formula & symmetry & case & theory & remark & result \\
\hline
hexagonal Ti$_{10}$Ga$_{3}$Sb$_{3}$ & P$\bar{6}$2m & - & r²SCAN & - & Im ε$_{inter}$ at ħω = 0.5 eV 48; Im ε$_{inter}$ at ħω = 0.75 eV 35; Im ε$_{inter}$ at ħω = 1 eV 32; Im ε$_{inter}$ at ħω = 1.25 eV 33; Im ε$_{inter}$ at ħω = 1.5 eV 30; Im ε$_{inter}$ at ħω = 2 eV 21 \\
Au2LiZn4 & R-3m & - & r²SCAN & - & electrical resistivity at 300 K 9.4 μΩ·cm \\
hexagonal Cr$_{3}$GaC$_{2}$ & P6$_{3}$/mmc & - & r²SCAN & - & plasma energy ħω_p 3.30 eV; rms Fermi velocity ⟨v_F²⟩^(1/2) 2.95 ×10⁵ m/s; ρλ 15.9 ×10⁻¹⁶ Ω m²; minimum plasma frequency 2.42 eV; largest principal plasma frequency 3.66 eV; product of bulk resistivity and mean free path (ρ$_{0λ}$) along the optimal axis 12.8 ×10⁻¹⁶ Ω m² \\
trigonal ZnHfN$_{2}$ & P3m1 & (11$\bar{2}$0) face, ZnHfN$_{2}$-terminated, with ZnHfN$_{2}$ beneath & r²SCAN & - & depth of empty surface states below the conduction band minimum 0.23 eV; tensile surface stress τ averaged over in-plane directions 0.5 N/m \\
cubic Cu$_{4}$AuSb & F$\bar{4}$3m & - & r²SCAN & - & theoretical E$_{g}$ (with SOC) 0.00 eV \\
rhombohedral Cs$_{3}$CeDy$_{3}$Se$_{8}$ & R$\bar{3}$m & - & r2SCAN+rVV10 & 4f levels left out & theoretical band gap 1.05 eV \\
tetragonal CaZnBi$_{2}$ & P4/nmm & - & r2SCAN+rVV10 & - & average interband ε₂ between 800 and 2500 nm 11 \\
tetragonal Au$_{3}$AgNi$_{2}$ & P4/mmm & - & MACE-MPA-0 (machine-learned potential) & - & C$_{44}$ 61.61 GPa; ν$_{H}$ 0.367; longitudinal sound velocity v$_{l}$ (polycrystalline) 3.560 km/s; isotropic aggregate V$_{S}$ 1.631 km/s; Θ$_{D}$ (elastic) 218.9 K \\
cubic Cs$_{2}$LiAlCl$_{6}$ & Fm$\bar{3}$m & (111) biaxial strain, ε$_{∥}$ = +2.25%, ε$_{⊥}$ = 0 & HSE06+BSE & - & binding energy E$_{b}$ of the lowest-energy direct exciton 0.897 eV; index of refraction n at a wavelength of 589 nm accounting for electron-hole attraction 1.850 \\
orthorhombic Ga$_{6}$AlAsSb$_{6}$ & Imm2 & under uniaxial strain of -1% in the [100] direction & HISS+SOC & - & average volume per atom 27.3 Å³ per atom \\
monoclinic ScAg$_{3}$Hg$_{2}$ & C2/m & (11$\bar{2}$) face, slab: large & r²SCAN & - & E$_{ad}$ of H using r²SCAN -0.19 eV; ΔE_CO* (r2SCAN) -1.04 eV; r2SCAN adsorption energy of H relative to that of CO 0.85 eV \\
trigonal SrLaAg$_{2}$Ge$_{2}$ & P$\bar{3}$m1 & - & r²SCAN & - & average Bader charge of Sr 1.42 e; average Bader charge of La 1.60 e; average Bader charge of Ag -0.57 e; average Bader charge of Ge -0.94 e \\
trigonal HgInSeI & P3m1 & - & r2SCAN+rVV10 & - & Hg 5d PDOS per atom integrated over occupied states 9.9; normalized first moment of the occupied Hg 5d projected density of states about the VBM -6.53 eV; In 5s PDOS per atom integrated over occupied states 1.2; normalized first moment of the occupied In 5s projected density of states about the VBM -5.41 eV; In 5p PDOS per atom integrated over occupied states 1.7; Se 4p PDOS per atom integrated over occupied states 4.5 \\
orthorhombic trirubidium arsenate & Pnma & (011) face, Rb-terminated, with RbO beneath & r²SCAN & - & out-of-plane displacement of outer rubidium atoms (positive away from the slab centre) -0.40 Å \\
rhombohedral SnTiPtSe$_{6}$ & R3 & - & MS-PBEl & doubtful: it includes the strain energy of another functional's geometry & enthalpy of formation -0.55 eV per atom \\
Ba3Ge2B6O16 & P-1 & neutral O vacancy, site 2i at 0.29 0.96 0.68, O-rich & r²SCAN & - & ΔE$_{f}$ 3.94 eV \\